Calculated properties

Na2Ag2ThTe4 (space group C2/m); r2SCAN+rVV10; DOS-weighted average of E − E_VBM over occupied Te 5s states: -10.92 eV; Te 5p electron count per atom (filled states): 4.7; DOS-weighted average of E − E_VBM over occupied Te 5p states: -2.39 eV
AlPS4 (space group P-42c), S on Al's site; r2SCAN+rVV10 with HSE06 band edges; number of unpaired spins in charge state +1: 0.00; number of unpaired spins in charge state 0: 1; number of unpaired spins in charge state -1: 0.00
ZnS (space group P3m1), sulfur-on-zinc antisite defect (S_Zn), Wyckoff position 1b at (1/3, 2/3, 0.13); r2SCAN with HSE06 band edges; zero-phonon energy for hole capture at a centre of charge -1: 1.97 eV; lattice relaxation energy for hole capture by the -1 charge state: 0.87 eV; average phonon energy for hole capture in charge state -1: 23 meV; lower bound on the Huang–Rhys factor S for hole capture in charge state -1: 37.9; classical barrier for nonradiative hole capture in charge state -1: 0.34 eV; emission peak energy for radiative hole capture in charge state -1: 1.09 eV
Ca2Mg2Zn (space group C2/c); r²SCAN; EFG tensor eigenvalue V_zz for Ca: 0.56 ×10²¹ V/m²; Ca-site field-gradient asymmetry parameter: 0.56; magnitude of C_Q(Ca): 0.557 MHz; highest nuclear quadrupole resonance frequency of calcium: 0.116 MHz; EFG tensor eigenvalue V_zz for Mg: 0.70 ×10²¹ V/m²; Mg-site field-gradient asymmetry parameter: 0.76
TiVPt2 (space group P4/mmm); r²SCAN; volume-specific absorption cross-section σ_abs/V of a small sphere in H₂O (400–700 nm): 11 μm²/μm³; volume-specific absorption cross-section σ_abs/V of a small sphere in H₂O (700–1350 nm): 3.2 μm²/μm³
Y2IrPdAl4 (space group Amm2); r²SCAN; incompressibility: 97 GPa
CoI3 (space group R-3), under an applied pressure of 4.5 GPa; vdW-DF-cx (remark: without LO-TO splitting); highest-frequency Γ mode without LO–TO splitting: 252 cm⁻¹
Rb6H5Cl (space group C2/m); r2SCAN+rVV10 (remark: without LO-TO splitting); highest-frequency Γ mode without LO–TO splitting: 718 cm⁻¹
Na3SbO3 (space group I-43m), interstitial oxygen (O_i), Δμ at the growth limit of lowest defect ΔH_f; r2SCAN with HSE06 band edges; defect formation energy of the 0 charge state for E_F at the valence band edge: 1.96 eV; defect formation energy of the -1 charge state for E_F at the valence band edge: 3.79 eV; defect formation energy of the -2 charge state for E_F at the valence band edge: 7.00 eV
SiC (space group P3m1), interstitial carbon (C_i); r2SCAN with HSE06 band edges; lattice relaxation energy for hole capture by the 0 charge state: 0.41 eV; emission peak energy for radiative hole capture in charge state 0: 1.16 eV; emission FWHM at room temperature for hole capture in charge state 0: 0.51 eV
SbTe (space group P-3m1), Sb_Te + Te_Sb antisite pair, charge: 0; r2SCAN+rVV10; site-exchange energy for two neighboring atoms: 0.31 eV
Ca2LaAgF8 (space group I4/mmm); r²SCAN; density of states effective mass for electrons: 0.63 mₑ; N_C (300 K): 1.3e+19 cm⁻³; CB1–CB2 separation: 0.91 eV; effective hole mass: 15 mₑ; effective hole mass for density of states calculations: 22 mₑ; N_V (300 K): 2.6e+21 cm⁻³
Na2HPO4·H2O (space group P-1), hole carriers; r2SCAN+SOC (remark: The holes are so heavy that they may hop rather than move in bands, which the calculation assumes); maximum S²σ/τ at room temperature: 3.3 ×10¹⁰ W/(m K² s); maximum S²σ/τ at 600 K: 2.5 ×10¹⁰ W/(m K² s); maximum S²σ/τ at 900 K: 2.3 ×10¹⁰ W/(m K² s)
RuPt2 (space group C2/m); BEEF-vdW; volume per atom: 15 Å³/atom
K2PdVS4 (space group Fddd); r2SCAN+rVV10; average QTAIM atomic volume of K: 21.5 Å³; average QTAIM atomic volume of Pd: 20.5 Å³; average QTAIM atomic volume of V: 9.7 Å³; average QTAIM atomic volume of S: 30.0 Å³
Mn2CoAl (space group F-43m), neutral aluminum vacancy (V_Al), Al-rich conditions; r²SCAN; defect formation energy (no ionic relaxation): 3.38 eV; total magnetic moment change ΔM: -2.8 μB